monoclinic AuPb2Br6 in P21/c by r2SCAN+rVV10 -> Au-site μ_spin magnitude (incl. SOC) 0.37 μ_B
Y2Pt3Al9 in C2/c by DFT (r2SCAN) -> Y-site μ_spin magnitude (incl. SOC) 0.16 μ_B, net spin moment with SOC 0.94 μB per formula unit
cubic Pt3Pu in Pm-3m by DFT (r2SCAN) -> Pu-site μ_spin magnitude (incl. SOC) 4.01 μ_B, net spin moment with SOC 4.22 μB per formula unit
monoclinic Cs2TeF7 in C2/c by DFT (r2SCAN) -> Te-site μ_spin magnitude (incl. SOC) 0.15 μ_B
monoclinic Ir2Rh3Cr4 in C2/m by DFT (r2SCAN) -> Cr-site μ_spin magnitude (incl. SOC) 2.74 μ_B
monoclinic IrLaSr2O6 in C2/m by DFT (r2SCAN) -> Ir-site μ_spin magnitude (incl. SOC) 0.74 μ_B
OsBrCl4 in P-1 by r2SCAN+rVV10 -> Os-site μ_spin magnitude (incl. SOC) 1.34 μ_B
monoclinic ZnFeSb6 in C2/m by r2SCAN+rVV10 -> Fe-site μ_spin magnitude (incl. SOC) 1.26 μ_B
triclinic AuAgRbBr6 in P1 by r2SCAN+rVV10 -> Ag-site μ_spin magnitude (incl. SOC) 0.28 μ_B, net spin moment with SOC 0.99 μB per formula unit
Rb2YNpTe4 in P2/m by r2SCAN+rVV10 -> Np-site μ_spin magnitude (incl. SOC) 3.69 μ_B
rhombohedral TaMn3Na3Se8 in R-3m by DFT (r2SCAN) -> Mn-site μ_spin magnitude (incl. SOC) 4.11 μ_B, Ta-site μ_spin magnitude (incl. SOC) 0.23 μ_B, net spin moment with SOC 13.00 μB per formula unit
monoclinic NpAc2K3Se6 in C2/m by r2SCAN+rVV10 -> Np-site μ_spin magnitude (incl. SOC) 3.62 μ_B
cubic TaNiLaSrO6 in F-43m by r2SCAN+U -> Ni-site μ_spin magnitude (incl. SOC) 1.69 μ_B
CoPdTeO6 in P-31c by r2SCAN+U -> Co-site μ_spin magnitude (incl. SOC) 2.65 μ_B
tetragonal protactinium diantimonide in P4/nmm by r2SCAN+rVV10 -> Pa-site μ_spin magnitude (incl. SOC) 0.00 μ_B
Fe2RhPt in I4/mmm by DFT (r2SCAN) -> Fe-site μ_spin magnitude (incl. SOC) 3.33 μ_B
BaPbMnSe3 in Cmcm by r2SCAN+rVV10 -> Mn-site μ_spin magnitude (incl. SOC) 4.20 μ_B
Nb5VPt2 in P-4m2 by DFT (r2SCAN) -> V-site μ_spin magnitude (incl. SOC) 1.26 μ_B
orthorhombic BaCuCmSe3 in Cmcm by r2SCAN+rVV10 -> abs(ms) on Cm (SOC) 6.53 μ_B
K3Yb(SO4)3 in Cc by DFT (r2SCAN) -> Yb-site μ_spin magnitude (incl. SOC) 0.85 μ_B, net spin moment with SOC 0.91 μB per formula unit
tetragonal NpLaO2I2 in P4mm by r2SCAN+rVV10 -> Np-site μ_spin magnitude (incl. SOC) 3.22 μ_B
tetragonal TaCrCa2O6 in I4/m by r2SCAN+U -> Cr-site μ_spin magnitude (incl. SOC) 2.37 μ_B
K2AgPu2S6 in C2/m by r2SCAN+rVV10 -> Ag-site μ_spin magnitude (incl. SOC) 0.16 μ_B, Pu-site μ_spin magnitude (incl. SOC) 3.76 μ_B, S-site μ_spin magnitude (incl. SOC) 0.17 μ_B, net spin moment with SOC 6.74 μB per formula unit
rhombohedral PuCdAg2O6 in R-3 by DFT (r2SCAN) -> Ag-site μ_spin magnitude (incl. SOC) 0.14 μ_B, Pu-site μ_spin magnitude (incl. SOC) 1.04 μ_B, net spin moment with SOC 1.85 μB per formula unit
CdZnMnTe3 in Imm2 by r2SCAN+rVV10 -> Mn-site μ_spin magnitude (incl. SOC) 4.32 μ_B
Tl3NpSe4 in C2/c by r2SCAN+rVV10 -> Np-site μ_spin magnitude (incl. SOC) 2.91 μ_B, net spin moment with SOC 2.88 μB per formula unit
rhombohedral USc3Rb4Se8 in R-3m by r2SCAN+rVV10 -> U-site μ_spin magnitude (incl. SOC) 2.39 μ_B, net spin moment with SOC 2.86 μB per formula unit
rhombohedral Hf3CrLi4S8 in R-3m by DFT (r2SCAN) -> Cr-site μ_spin magnitude (incl. SOC) 3.37 μ_B, net spin moment with SOC 3.78 μB per formula unit
rhombohedral PuIn2NaBr6 in R3 by r2SCAN+U -> Pu-site μ_spin magnitude (incl. SOC) 4.64 μ_B, net spin moment with SOC 4.86 μB per formula unit
rhombohedral Co8TaZrHf2 in R3m by DFT (r2SCAN) -> Hf-site μ_spin magnitude (incl. SOC) 0.25 μ_B, Zr-site μ_spin magnitude (incl. SOC) 0.22 μ_B, Ta-site μ_spin magnitude (incl. SOC) 0.15 μ_B, Co-site μ_spin magnitude (incl. SOC) 1.37 μ_B, net spin moment with SOC 8.74 μB per formula unit
monoclinic CrCoI6 in C2/c by r2SCAN+U+rVV10 -> Co-site μ_spin magnitude (incl. SOC) 2.55 μ_B, Cr-site μ_spin magnitude (incl. SOC) 3.16 μ_B, net spin moment with SOC 5.46 μB per formula unit
tetragonal MoSnInO6 in P42nm by r2SCAN+U -> Mo-site μ_spin magnitude (incl. SOC) 0.56 μ_B